NbRuGe₂ in I4̄m2 | PET-OMat-S (machine-learned potential) | min. optical phonon freq. at Γ (imag. as negative) -70.92 cm⁻¹
B3 aluminum phosphide, ε_biax = +1.6% in the (110) plane | PET-OMAD-S (machine-learned potential) | min. optical phonon freq. at Γ (imag. as negative) 416.1 cm⁻¹ | orientation-averaged phonon thermal conductivity at room temperature 81.51 W/m-K | mean κ_lat of the monoisotopic crystal at room temperature 81.51 W/m-K [measured: unstrained AlP (zincblende, F-43m): thermal conductivity = 90 W/(m K) (298 K)]
InGaS2 in R3m, on the lattice of InGaSe2 | MACE-MPA-0+D3(BJ) (machine-learned potential) | min. optical phonon freq. at Γ (imag. as negative) 59.24 cm⁻¹
HfMoN₂ in P6̄m2 | DFT-PBEsol | min. optical phonon freq. at Γ (imag. as negative) 95.85 cm⁻¹
LiMg in P6̄m2, using the LiPt cell parameters | PET-OMAD-S (machine-learned potential) | min. optical phonon freq. at Γ (imag. as negative) 144.3 cm⁻¹
CaZn₂Sb₂ in P3̄m1 | DFT-PBEsol | min. optical phonon freq. at Γ (imag. as negative) 38.96 cm⁻¹
W₂N (ditungsten nitride) in I4₁/amd | PET-OMat-S (machine-learned potential) | min. optical phonon freq. at Γ (imag. as negative) 100.7 cm⁻¹
L12 Ni3Ge in Pm-3m, at 4 GPa | DFT-PBEsol | min. optical phonon freq. at Γ (imag. as negative) 178.8 cm⁻¹
NaCl (sodium chloride), uniaxial strain ε = +1.6% along [110] | DFT-PBEsol | min. optical phonon freq. at Γ (imag. as negative) 162.9 cm⁻¹
rhombohedral sodium azide | MACE-MPA-0+D3(BJ) (machine-learned potential) | min. optical phonon freq. at Γ (imag. as negative) 147.0 cm⁻¹
NiAs-type SnCu, at 6 GPa | vdW-DF-cx | min. optical phonon freq. at Γ (imag. as negative) 129.8 cm⁻¹
TaNbC2 in P4/mmm | DFT-PBE | min. optical phonon freq. at Γ (imag. as negative) 176.6 cm⁻¹
Nb₂AsP in P6̄m2 | DFT-PBEsol | min. optical phonon freq. at Γ (imag. as negative) 209.4 cm⁻¹
In2PAs in R-3m | MACE-MPA-0 (machine-learned potential) | min. optical phonon freq. at Γ (imag. as negative) 61.63 cm⁻¹
CoTi2 in Fm-3m | PET-OMat-S (machine-learned potential) | min. optical phonon freq. at Γ (imag. as negative) 233.2 cm⁻¹
WTiC₂ in Pmm2 | DFT (r2SCAN) | min. optical phonon freq. at Γ (imag. as negative) 133.4 cm⁻¹
Mg₃NF₃ in Pm3̄m, (111) in-plane biaxial strain of +2.4%, no out-of-plane cell relaxation | DFT-PBEsol | min. optical phonon freq. at Γ (imag. as negative) 186.3 cm⁻¹
3R-copper aluminum oxide, ε_biax = +1% in the (0001) plane | DFT-PBE | min. optical phonon freq. at Γ (imag. as negative) 151.1 cm⁻¹
rock salt lithium iodide, uniaxial strain ε = +1% along [001] | DFT-PBE | min. optical phonon freq. at Γ (imag. as negative) 78.72 cm⁻¹
BaHgO₂ in R3̄m | DFT-PBE | min. optical phonon freq. at Γ (imag. as negative) 72.70 cm⁻¹
Mo3NbN4 in P4/mmm | DFT-PBEsol | min. optical phonon freq. at Γ (imag. as negative) -326.2 cm⁻¹
NiAl₅ in P4/mmm | DFT-PBEsol | min. optical phonon freq. at Γ (imag. as negative) 75.90 cm⁻¹
CrB-type NbB in Cmcm, +1% uniaxial strain along [010], other dimensions held | DFT-PBEsol | min. optical phonon freq. at Γ (imag. as negative) 226.8 cm⁻¹ | electron-phonon coupling constant λ 0.238 | electron mean free path at room temperature 16.14 nm
Ta₂RuCu in I4/mmm | PET-OMAD-S (machine-learned potential) | min. optical phonon freq. at Γ (imag. as negative) 99.46 cm⁻¹